{"formula": "cubic PtAl(110) on an orthorhombic PtGe₂(110) substrate", "xc": "r²SCAN+rVV10", "work of separation (WoS) [J/m^2]": 2.40, "minimum distance across the interface d_min [Å]": 2.41, "contact potential difference Φ(PtAl) − Φ(PtGe₂) [eV]": 0.35}
{"formula": "Cu(001) on Pb-ended PbTiO3(100) (tetragonal perovskite structure)", "xc": "r²SCAN+rVV10", "remark": "this method failed a lab check: a work of adhesion's change between two substrates", "interfacial cleavage energy [J/m^2]": 0.880, "effective work of adhesion min(W_sep, 2γ_metal) [J/m^2]": 0.881, "equilibrium wetting angle θeq [deg]": 124}
{"formula": "bcc Na(100) on a cubic Cu₃Au(100) substrate", "xc": "r²SCAN+rVV10", "work of separation (WoS) [J/m^2]": 1.35, "minimum distance across the interface d_min [Å]": 2.74, "contact potential difference Φ(Na) − Φ(Cu₃Au) [eV]": -2.25}
{"formula": "I4/mcm RbN3(001) on I-42m Cu2HgSiTe4(001)", "xc": "r²SCAN+rVV10", "work of separation (WoS) [J/m^2]": 0.435, "minimum distance across the interface d_min [Å]": 2.04, "potential step due to the interface dipole [eV]": -0.284}
{"formula": "cubic ScPtSb(110) on a cubic Cu₃NbSe₄(110) substrate", "xc": "r²SCAN+rVV10", "work of separation (WoS) [J/m^2]": 1.16, "minimum distance across the interface d_min [Å]": 2.55, "potential step due to the interface dipole [eV]": -1.29}
{"formula": "Sn(100)/ZnAl₂O₄(001)", "xc": "r²SCAN+rVV10", "remark": "this method failed a lab check: a work of adhesion's change between two substrates", "interfacial cleavage energy [J/m^2]": 0.45, "effective work of adhesion min(W_sep, 2γ_metal) [J/m^2]": 0.45, "equilibrium wetting angle θeq [deg]": 104}
{"formula": "cubic CaO(100) on a cubic PbTe(100) substrate", "xc": "r²SCAN+rVV10", "work of separation (WoS) [J/m^2]": 0.516, "minimum distance across the interface d_min [Å]": 2.89, "potential step due to the interface dipole [eV]": -1.54}
{"formula": "cubic InSb(110) on an orthorhombic In₄Te₃(010) substrate", "xc": "r²SCAN+rVV10", "work of separation (WoS) [J/m^2]": 0.365, "minimum distance across the interface d_min [Å]": 3.00, "potential step due to the interface dipole [eV]": 0.233}
{"formula": "tetragonal Ta₂B(101) on a TiO₂(100) (P4₂/mnm) substrate", "xc": "r²SCAN+rVV10", "remark": "this method failed a lab check: work of separation", "work of separation (WoS) [J/m^2]": 2.43}
{"formula": "rhombohedral BaGeF₆(01-12) on a tetragonal Li₂CN₂(101) substrate", "xc": "r²SCAN+rVV10", "work of separation (WoS) [J/m^2]": 0.492, "minimum distance across the interface d_min [Å]": 1.91, "potential step due to the interface dipole [eV]": 0.211}
{"formula": "NbPdTe₅ in bilayer form", "xc": "r²SCAN+rVV10", "remark": "this method failed a lab check: work of separation", "reversible work of separation per unit interface area [J/m^2]": 0.328}
{"formula": "rhombohedral Y₂C(10-14) on a cubic ZnS(110) substrate", "xc": "r²SCAN+rVV10", "remark": "this method failed a lab check: work of separation", "work of separation (WoS) [J/m^2]": 1.42}